First-principles data

Formula; Space group; Functional; Result
h-iron(II,III) oxide; Cmcm, #63; r²SCAN+U; "mean Bader charge (Fe) 1.76 e; mean Bader charge (O) -1.32 e"
Gd5Mo2O12; P1; r²SCAN+U; "mean Bader charge (Gd) 2.17 e; mean Bader charge (Mo) 2.41 e; mean Bader charge (O) -1.31 e"
ZrCu2Zn9; I41/amd, #141; DFT (r2SCAN); "mean Bader charge (Zr) 1.51 e; mean Bader charge (Cu) -0.33 e; mean Bader charge (Zn) -0.09 e"
Ni5Ge; Cmmm; DFT (r2SCAN); "mean Bader charge (Ni) -0.04 e; mean Bader charge (Ge) 0.20 e"
SrGd2Al2O7; I4/mmm, #139; DFT (r2SCAN); "mean Bader charge (Sr) 1.60 e; mean Bader charge (Gd) 2.12 e; mean Bader charge (Al) 2.59 e; mean Bader charge (O) -1.58 e"
C8H16N4O5; P21, #4; r²SCAN+rVV10; "mean Bader charge (C) 0.73 e; mean Bader charge (H) 0.35 e; mean Bader charge (O) -1.27 e; mean Bader charge (N) -1.29 e"
Fr2NpBr6; Fm-3m; r²SCAN+U; "mean Bader charge (Fr) 0.88 e; mean Bader charge (Np) 2.16 e; mean Bader charge (Br) -0.65 e"
BaMgTl; P4/nmm, #129; DFT (r2SCAN); "mean Bader charge (Ba) 1.13 e; mean Bader charge (Mg) 1.21 e; mean Bader charge (Tl) -2.34 e"